DFT results

Formula & Symmetry & Theory & Result \\
\hline
cubic GaNiRh$_2$ & Fm$\bar{3}$m & DFT-r2SCAN & average partial charge on rhodium by Bader partitioning -0.46 e; average partial charge on nickel by Bader partitioning 0.29 e; average partial charge on gallium by Bader partitioning 0.63 e \\
trigonal NpTl$_2$Cs$_3$F$_9$ & P$\bar{3}$m1 & r²SCAN+U & average partial charge on cesium by Bader partitioning 0.92 e; average partial charge on thallium by Bader partitioning 0.85 e; average partial charge on neptunium by Bader partitioning 2.74 e; average partial charge on fluorine by Bader partitioning -0.80 e \\
tetragonal GaPtPdLi & I$\bar{4}$m2 & DFT-r2SCAN & average partial charge on lithium by Bader partitioning 0.85 e; average partial charge on palladium by Bader partitioning -0.48 e; average partial charge on platinum by Bader partitioning -1.04 e; average partial charge on gallium by Bader partitioning 0.67 e \\
tetragonal InRh$_5$Sc$_2$Ge$_2$ & P4/mbm & DFT-r2SCAN & average partial charge on scandium by Bader partitioning 1.68 e; average partial charge on rhodium by Bader partitioning -0.80 e; average partial charge on indium by Bader partitioning 0.49 e; average partial charge on germanium by Bader partitioning 0.08 e \\
trigonal V$_2$CaO$_6$ & P$\bar{3}$1m & DFT-r2SCAN & average partial charge on calcium by Bader partitioning 1.68 e; average partial charge on vanadium by Bader partitioning 2.38 e; average partial charge on oxygen by Bader partitioning -1.07 e \\
monoclinic Zn$_2$TeO$_5$ & C2/c & DFT-r2SCAN & average partial charge on zinc by Bader partitioning 1.41 e; average partial charge on tellurium by Bader partitioning 3.42 e; average partial charge on oxygen by Bader partitioning -1.25 e \\
rhombohedral Np$_3$ScRb$_4$Te$_8$ & R$\bar{3}$m & r²SCAN+rVV10 & average partial charge on rubidium by Bader partitioning 0.78 e; average partial charge on scandium by Bader partitioning 1.73 e; average partial charge on neptunium by Bader partitioning 1.68 e; average partial charge on tellurium by Bader partitioning -1.23 e \\
monoclinic NiSrP$_2$O$_7$ & P2$_1$/c & r²SCAN+U & average partial charge on strontium by Bader partitioning 1.71 e; average partial charge on nickel by Bader partitioning 1.41 e; average partial charge on phosphorus by Bader partitioning 3.88 e; average partial charge on oxygen by Bader partitioning -1.55 e \\
Rb2CaPbSb2 & Ibam & r²SCAN+rVV10 & average partial charge on rubidium by Bader partitioning 0.74 e; average partial charge on calcium by Bader partitioning 1.36 e; average partial charge on lead by Bader partitioning 0.20 e; average partial charge on antimony by Bader partitioning -1.51 e \\
orthorhombic OsMo$_2$B$_2$ & Pnnm & DFT-r2SCAN & average partial charge on molybdenum by Bader partitioning 0.87 e; average partial charge on osmium by Bader partitioning -0.53 e; average partial charge on boron by Bader partitioning -0.60 e \\
rhombohedral AgRbB$_2$Br$_8$ & R$\bar{3}$ & r²SCAN+rVV10 & average partial charge on rubidium by Bader partitioning 0.86 e; average partial charge on silver by Bader partitioning 0.56 e; average partial charge on boron by Bader partitioning 1.50 e; average partial charge on bromine by Bader partitioning -0.55 e \\
orthorhombic In$_4$ICl$_3$ & Cmmm & r²SCAN+rVV10 & average partial charge on indium by Bader partitioning 0.74 e; average partial charge on iodine by Bader partitioning -0.61 e; average partial charge on chlorine by Bader partitioning -0.78 e \\
monoclinic IrRh$_2$CoLa$_8$ & P2/m & DFT-r2SCAN & average partial charge on lanthanum by Bader partitioning 1.02 e; average partial charge on cobalt by Bader partitioning -1.81 e; average partial charge on rhodium by Bader partitioning -2.03 e; average partial charge on iridium by Bader partitioning -2.28 e \\
cubic BiSnNb$_6$ & Pm$\bar{3}$ & DFT-r2SCAN & average partial charge on niobium by Bader partitioning 0.32 e; average partial charge on tin by Bader partitioning -0.91 e; average partial charge on bismuth by Bader partitioning -1.03 e \\
tetragonal Ac$_2$PbS$_4$ & I$\bar{4}$2d & r²SCAN+rVV10 & average partial charge on lead by Bader partitioning 1.08 e; average partial charge on actinium by Bader partitioning 2.06 e; average partial charge on sulfur by Bader partitioning -1.30 e \\
triclinic C$_6$H$_{18}$CoHgN$_4$Sb$_2$Se$_5$ & P$\bar{1}$ & r²SCAN+rVV10 & average partial charge on selenium by Bader partitioning -0.72 e \\
tetragonal Ga$_8$Ni$_4$Y & I4/mmm & DFT-r2SCAN & average partial charge on yttrium by Bader partitioning 1.62 e; average partial charge on nickel by Bader partitioning -0.44 e; average partial charge on gallium by Bader partitioning 0.02 e \\
tetragonal Ru$_5$Nb$_2$SiB$_2$ & P4/mbm & DFT-r2SCAN & average partial charge on niobium by Bader partitioning 1.37 e; average partial charge on ruthenium by Bader partitioning -0.54 e; average partial charge on silicon by Bader partitioning 0.53 e; average partial charge on boron by Bader partitioning -0.29 e \\
Mg3Zr12Ti & P4/mmm & DFT-r2SCAN & average partial charge on magnesium by Bader partitioning 1.41 e; average partial charge on zirconium by Bader partitioning -0.37 e; average partial charge on titanium by Bader partitioning 0.22 e \\
rhombohedral Pt$_{12}$CaB$_6$ & R$\bar{3}$m & DFT-r2SCAN & average partial charge on calcium by Bader partitioning 1.61 e; average partial charge on platinum by Bader partitioning -0.36 e; average partial charge on boron by Bader partitioning 0.45 e \\
C16H10Se4 & P21/c & r²SCAN+rVV10 & average partial charge on carbon by Bader partitioning -0.07 e; average partial charge on hydrogen by Bader partitioning 0.06 e; average partial charge on selenium by Bader partitioning 0.16 e \\
monoclinic HgLa$_2$C$_2$ & C2/c & DFT-r2SCAN & average partial charge on lanthanum by Bader partitioning 1.59 e; average partial charge on mercury by Bader partitioning -0.95 e; average partial charge on carbon by Bader partitioning -1.11 e \\
tetragonal BiPt$_4$Sr$_2$As$_3$ & P$\bar{4}$m2 & DFT-r2SCAN & average partial charge on strontium by Bader partitioning 1.45 e; average partial charge on platinum by Bader partitioning -0.77 e; average partial charge on bismuth by Bader partitioning 0.44 e; average partial charge on arsenic by Bader partitioning -0.08 e \\
orthorhombic V$_3$P$_6$O$_{20}$ & C222$_1$ & r²SCAN+U & average partial charge on vanadium by Bader partitioning 2.17 e; average partial charge on phosphorus by Bader partitioning 3.89 e; average partial charge on oxygen by Bader partitioning -1.49 e \\
monoclinic Cr$_4$GdRb$_5$O$_{16}$ & P2/m & DFT-r2SCAN & average partial charge on rubidium by Bader partitioning 0.89 e; average partial charge on gadolinium by Bader partitioning 2.27 e; average partial charge on chromium by Bader partitioning 2.18 e; average partial charge on oxygen by Bader partitioning -0.97 e \\
monoclinic AgPt$_5$Ba$_{12}$ & C2/m & r²SCAN+rVV10 & average partial charge on barium by Bader partitioning 0.85 e; average partial charge on platinum by Bader partitioning -1.77 e; average partial charge on silver by Bader partitioning -1.36 e \\
rhombohedral SnIr$_4$Sc$_3$ & R$\bar{3}$m & DFT-r2SCAN & average partial charge on scandium by Bader partitioning 1.64 e; average partial charge on iridium by Bader partitioning -1.42 e; average partial charge on tin by Bader partitioning 0.74 e \\
orthorhombic CuPrBaTe$_3$ & Cmcm & r²SCAN+rVV10 & average partial charge on barium by Bader partitioning 1.42 e; average partial charge on praseodymium by Bader partitioning 1.75 e; average partial charge on copper by Bader partitioning 0.16 e; average partial charge on tellurium by Bader partitioning -1.11 e \\
orthorhombic Pd$_6$Ti$_5$Mg & Immm & DFT-r2SCAN & average partial charge on magnesium by Bader partitioning 1.58 e; average partial charge on titanium by Bader partitioning 1.29 e; average partial charge on palladium by Bader partitioning -1.34 e \\
monoclinic TiRb$_2$Cl$_2$F$_4$ & C2/m & DFT-r2SCAN & average partial charge on rubidium by Bader partitioning 0.90 e; average partial charge on titanium by Bader partitioning 2.43 e; average partial charge on chlorine by Bader partitioning -0.69 e; average partial charge on fluorine by Bader partitioning -0.71 e \\
monoclinic Sn$_2$Pt$_2$La & P2$_1$/m & DFT-r2SCAN & average partial charge on lanthanum by Bader partitioning 1.65 e; average partial charge on platinum by Bader partitioning -1.32 e; average partial charge on tin by Bader partitioning 0.50 e \\
rhombohedral BiAgSr$_3$O$_6$ & R$\bar{3}$c & DFT-r2SCAN & average partial charge on silver by Bader partitioning 0.52 e; average partial charge on strontium by Bader partitioning 1.61 e; average partial charge on bismuth by Bader partitioning 2.49 e; average partial charge on oxygen by Bader partitioning -1.31 e \\